Computed values

We ran r2SCAN+rVV10 on LaBiSbO₆ (#13) and found that its magnetic moment is 0.00 μB/formula unit.
We ran r2SCAN+rVV10 on Ge₂Si₇Cl (#166) and found that its total magnetic moment is 0.00 μB per formula unit.
When PtTi₂O₆ (#162) is calculated with r2SCAN+rVV10, the total magnetic moment is 0.00 μB/formula unit.
When Ta₄Co₄Si₇ (#139) is calculated with r²SCAN, the total magnetic moment is 0.00 μB per formula unit.
When GaSe₅SCl₃ (#8) is calculated with rev-vdW-DF2, the magnetic moment per formula unit is 0.00 μB.
When MnCo2ZnF8 (Pm) is calculated with PBE+U (remark: another spin order may be lower), the net moment is 11.00 μB/formula unit.
When WRh₂Zn (#123) is calculated with r²SCAN, the total magnetic moment is 0.00 μB/formula unit.
When VRuIrGa (F-43m) is calculated with v2-sregTM, the magnetic moment is 1.00 μB per formula unit.
We ran r²SCAN on YFe₄Al₈ (#139) and found that its magnetic moment is 7.06 μB/formula unit.
When SrMnSn (#129) is calculated with r²SCAN, the total spin moment per formula unit is 0.00 μB.
When KMnSe2 (I-4m2) is calculated with SCAN, the magnetic moment is 4.0 μB/formula unit.
We ran r²SCAN on chalcopyrite TlAgTe₂ and found that its magnetic moment per formula unit is 0.00 μB.
We ran r²SCAN on L10 NiFe (P4/mmm) and found that its net magnetic moment is 3.42 μB per formula unit.
When Cs₈AuTl₆In₅ (#167) is calculated with r2SCAN+rVV10, the total magnetic moment is 0.00 μB/formula unit.
When strontium monoaluminate (#4) is calculated with r²SCAN, the magnetic moment is 0.00 μB per formula unit.
We ran r²SCAN on yttrium monocarbide (#12) (remark: the magnetic order is undecided) and found that its net magnetic moment is 0.2 μB/formula unit.
We ran r²SCAN on Mn₉As₃Te₄ (#119) (remark: the magnetic order is undecided) and found that its total magnetization per formula unit is 5.00 Bohr magnetons.
We ran LDA on In₂Ti₄N₃ (#166) and found that its net magnetic moment is 0.00 μB/formula unit.
When Zn₂Ti₅O₁₂ (#12) is calculated with r²SCAN, the magnetic moment per formula unit is 0.00 μB.
We ran r²SCAN on NaCu₂O₂ (#62) and found that its total spin moment is 0.00 μB per formula unit.
We ran r²SCAN on Ti2MoIr (Fm-3m) and found that its magnetic moment per formula unit is 0.00 μB.
We ran r²SCAN on Fe₃Co₅NiGaSi₂ (#31) and found that its total magnetic moment is 17.29 μB per formula unit.
When Sr2SiS4 (I-42d) is calculated with GGA-PBE, the magnetic moment is 0.00 μB per formula unit.
We ran r²SCAN on ThV₂Ge₂ (#139) and found that its net moment per formula unit is 0.00 μB.